Formula	Symmetry	Functional	Net moment per formula unit [μB]
trigonal Li5B6C6	P-31m, No. 162	DFT (r2SCAN)	0.00
rhombohedral PdK6Ge2	R-3m, No. 166	DFT (r2SCAN)	0.00